| formula | space group | theory | result |
|---|---|---|---|
| SrAuIn5 | P4/mmm, tetragonal | r2SCAN | nearest neighbours (Au–In) 2.89 Å; nearest neighbours (In–In) 3.11 Å; nearest neighbours (Sr–In) 3.35 Å |
| YPdAl6 | P4/mmm | r2SCAN | nearest neighbours (Al–Al) 2.48 Å; nearest neighbours (Pd–Al) 2.54 Å; nearest neighbours (Y–Al) 3.21 Å |
| SrTiF6 | R-3, rhombohedral | r2SCAN | nearest neighbours (Ti–F) 1.87 Å; nearest neighbours (Sr–F) 2.42 Å |
| Fr2PtH4 | I4/mmm | r2SCAN+rVV10 | nearest neighbours (Pt–H) 1.65 Å; nearest neighbours (Fr–H) 3.17 Å |
| Ba4CaB3N6 | Im-3m, cubic | r2SCAN | nearest neighbours (B–N) 1.36 Å; nearest neighbours (Ca–N) 2.59 Å; nearest neighbours (Ba–N) 2.86 Å |
| La5FeZn2 | Pbam, orthorhombic | r2SCAN | nearest neighbours (La–Fe) 2.57 Å; nearest neighbours (La–Zn) 3.15 Å |
| FeRuIr4 | Cmc21 | r2SCAN | nearest neighbours (Fe–Ir) 2.64 Å; nearest neighbours (Ir–Ir) 2.66 Å; nearest neighbours (Ru–Ir) 2.66 Å |
| SrPtGeSi | Cmcm | r2SCAN | nearest neighbours (Pt–Si) 2.43 Å; nearest neighbours (Pt–Ge) 2.53 Å; nearest neighbours (Sr–Si) 3.27 Å |
| RhV2S4 | C2/m, monoclinic | r2SCAN | nearest neighbours (V–S) 2.35 Å; nearest neighbours (Rh–S) 2.40 Å |
| SrCaAgBi | F-43m, cubic | r2SCAN+rVV10 | nearest neighbours (Ca–Ag) 3.37 Å; nearest neighbours (Sr–Ag) 3.37 Å; nearest neighbours (Sr–Bi) 3.37 Å |
| Sr2Pt5B4 | C2/m | r2SCAN | nearest neighbours (B–B) 1.67 Å; nearest neighbours (Pt–B) 2.16 Å; nearest neighbours (Sr–B) 3.10 Å |
| Bi2CuSbSe5 | Cmc2_1, orthorhombic | r2SCAN+rVV10 | nearest neighbours (Cu–Se) 2.41 Å; nearest neighbours (Sb–Se) 2.65 Å; nearest neighbours (Bi–Se) 2.77 Å |
| AmGe(PO4)2 | C2/m | r2SCAN | nearest neighbours (P–O) 1.51 Å; nearest neighbours (Ge–O) 1.83 Å; nearest neighbours (Am–O) 2.63 Å |
| CsKPH | P3m1 | r2SCAN+rVV10 | nearest neighbours (P–H) 1.44 Å; nearest neighbours (Cs–H) 3.20 Å; nearest neighbours (K–P) 3.26 Å |
| Rb6O(PO4)Cl | F-43m, cubic | r2SCAN | nearest neighbours (P–O) 1.55 Å; nearest neighbours (Rb–O) 2.65 Å; nearest neighbours (Rb–Cl) 3.87 Å |
| ZrTi3Fe2 | P4/mmm | r2SCAN | nearest neighbours (Ti–Fe) 2.56 Å; nearest neighbours (Zr–Zr) 3.04 Å |
| Rb4TlLa3O8 | R-3m | r2SCAN | nearest neighbours (Tl–O) 2.42 Å; nearest neighbours (La–O) 2.43 Å; nearest neighbours (Rb–O) 2.93 Å |
| Nb2VSi6 | C222, orthorhombic | r2SCAN | nearest neighbours (Si–Si) 2.50 Å; nearest neighbours (V–Si) 2.52 Å; nearest neighbours (Nb–Si) 2.58 Å |
| Y3Pd3Ga8 | C2/m, monoclinic | r2SCAN | nearest neighbours (Pd–Ga) 2.52 Å; nearest neighbours (Ga–Ga) 2.61 Å; nearest neighbours (Y–Ga) 3.01 Å; nearest neighbours (Y–Pd) 3.12 Å |
| Ba2In(OH)7 | C2/c, monoclinic | r2SCAN | nearest neighbours (O–H) 0.96 Å; nearest neighbours (In–O) 2.12 Å; nearest neighbours (Ba–O) 2.64 Å |
| NaGe2VO6 | C2/c | r2SCAN+U | nearest neighbours (Ge–O) 1.73 Å; nearest neighbours (V–O) 1.94 Å; nearest neighbours (Na–O) 2.40 Å |
| Ba8Sr6Ni | R-3 | r2SCAN | nearest neighbours (Ba–Ni) 3.08 Å; nearest neighbours (Sr–Sr) 4.36 Å; nearest neighbours (Ba–Sr) 4.42 Å |
| Ta2VTe6 | C2/m, monoclinic | r2SCAN+rVV10 | nearest neighbours (Ta–Te) 2.66 Å; nearest neighbours (V–Te) 2.77 Å |
| Tl2AgCuI4 | I-42m, tetragonal | r2SCAN+rVV10 | nearest neighbours (Cu–I) 2.65 Å; nearest neighbours (Ag–I) 2.86 Å; nearest neighbours (Tl–I) 3.50 Å |
| Ti4GaC3 | P63/mmc | r2SCAN | nearest neighbours (Ti–C) 2.07 Å; nearest neighbours (Ti–Ga) 2.82 Å |
| Ta2RhAu | Pmmm, orthorhombic | r2SCAN | nearest neighbours (Ta–Ta) 2.70 Å; nearest neighbours (Rh–Au) 2.81 Å |
| Cs2AgCuBr4Cl2 | I4/mmm, tetragonal | r2SCAN+rVV10 | nearest neighbours (Cu–Br) 2.38 Å; nearest neighbours (Ag–Cl) 2.42 Å; nearest neighbours (Cs–Cl) 3.69 Å |
| TiAl12 | Im-3 | r2SCAN | nearest neighbours (Ti–Al) 2.74 Å |
| ZnAl10O16 | R3m | r2SCAN | nearest neighbours (Al–O) 1.75 Å; nearest neighbours (Zn–O) 1.93 Å |
| LiPaCS | R-3m, rhombohedral | r2SCAN | nearest neighbours (Pa–C) 2.33 Å; nearest neighbours (Li–S) 2.40 Å |
| O1-NiO2 | P-3m1, trigonal | r2SCAN+rVV10 | nearest neighbours (Ni–O) 1.86 Å |
| CaAgGe | Pnma | r2SCAN | nearest neighbours (Ag–Ge) 2.61 Å; nearest neighbours (Ca–Ag) 3.09 Å; nearest neighbours (Ca–Ge) 3.09 Å |